DFT results

## Ag3CuSn2 in Immm
GGA-PBE results
unit cell volume: 245.9 Å³
number of formula units Z: 2